Within r2SCAN+U, Li5Fe2O7 [C2/c] is found to have a largest atom-resolved magnetic moment of 3.28 Bohr magnetons and an energy by which FM order is favored over the best competing order of -27.5 meV per magnetic atom. Within r2SCAN+rVV10, cobalt dioxide (CoO2) [I4/m] is found to have a largest atom-resolved magnetic moment of 0.66 Bohr magnetons, a Js of 0.00 T and an energy by which FM order is favored over the best competing order of -2.6 meV per magnetic atom. Within DFT (PBE), PrScSi [I4/mmm] (remark: 4f moments left out) is found to have a largest atom-resolved magnetic moment of 0.19 Bohr magnetons, a Js of 0.11 T, a Fermi-level spin polarization magnitude of 17 % and an energy by which FM order is favored over the best competing order of 2 meV per magnetic atom. Within r2SCAN meta-GGA, SrLaCuGaO5 [Cm] is found to have a largest atom-resolved magnetic moment of 0.50 Bohr magnetons, a Js of 0.00 T and an energy by which FM order is favored over the best competing order of -86 meV per magnetic atom. Within DFT (PBE), CaCo2Zn3 [P6/mmm] is found to have a largest atom-resolved magnetic moment of 1.00 Bohr magnetons, a Js of 0.00 T, a Fermi-level spin polarization magnitude of 0.0 % and an energy by which FM order is favored over the best competing order of -20 meV per magnetic atom. Li2Cr3WO8 [Cc] was studied in r2SCAN+U (remark: the magnetic order is undecided), where its largest atom-resolved magnetic moment equals 2.41 Bohr magnetons, its Js equals 0.33 T and its energy by which FM order is favored over the best competing order equals -17 meV per magnetic atom. SrCo2V2O8 [I41cd] was studied in r2SCAN+U, where its largest atom-resolved magnetic moment equals 2.58 Bohr magnetons, its Js equals 0.00 T and its energy by which FM order is favored over the best competing order equals -14 meV per magnetic atom. Within r2SCAN+rVV10, Gd5O4(SeO3)2Br3 [C2/m] (remark: the magnetic order is undecided) is found to have a largest atom-resolved magnetic moment of 6.87 Bohr magnetons, a Js of 0.00 T and an energy by which FM order is favored over the best competing order of -3 meV per magnetic atom. Sr4NiTaO8 [P4/nmm] was studied in r2SCAN+U (remark: the magnetic order is undecided), where its largest atom-resolved magnetic moment equals 1.06 Bohr magnetons, its Js equals 0.00 T and its energy by which FM order is favored over the best competing order equals 0.0 meV per magnetic atom. Ba2Fe3O6Te [P4_2/mmc] was studied in r2SCAN meta-GGA (remark: the magnetic order is undecided), where its largest atom-resolved magnetic moment equals 3.50 Bohr magnetons, its Js equals 0.00 T and its energy by which FM order is favored over the best competing order equals -490 meV per magnetic atom. V2O3 [C2/m] was studied in r2SCAN+U, where its largest atom-resolved magnetic moment equals 1.54 Bohr magnetons, its Js equals 0.00 T and its energy by which FM order is favored over the best competing order equals -7 meV per magnetic atom. In the lab, V2O3 (monoclinic, C2/c) shows an ordered moment of 1.2 μB (for V, low-temperature insulating phase). Ba2CoSb2 [Ibam] was studied in r2SCAN+rVV10, where its largest atom-resolved magnetic moment equals 2.09 Bohr magnetons, its Js equals 0.00 T, its Fermi-level spin polarization magnitude equals 0.0 % and its energy by which FM order is favored over the best competing order equals -18 meV per magnetic atom. Within r2SCAN meta-GGA, CoUTe2 [P4/nmm] is found to have a largest atom-resolved magnetic moment of 2.69 Bohr magnetons, a Js of 0.21 T, a Fermi-level spin polarization magnitude of 58 % and an energy by which FM order is favored over the best competing order of -45 meV per magnetic atom. Within r2SCAN meta-GGA, Sr2CuGe2O7 [C2/c] is found to have a largest atom-resolved magnetic moment of 0.64 Bohr magnetons, a Js of 0.00 T and an energy by which FM order is favored over the best competing order of -3 meV per magnetic atom. NpRh2Si2 [I4/mmm] was studied in DFT (PBE), where its largest atom-resolved magnetic moment equals 3.54 Bohr magnetons, its Js equals 0.00 T, its Fermi-level spin polarization magnitude equals 0.0 % and its energy by which FM order is favored over the best competing order equals -11 meV per magnetic atom. Cu5Cd2O8 [Immm] was studied in r2SCAN meta-GGA, where its largest atom-resolved magnetic moment equals 0.36 Bohr magnetons, its Js equals 0.14 T, its Fermi-level spin polarization magnitude equals 4 % and its energy by which FM order is favored over the best competing order equals 7 meV per magnetic atom.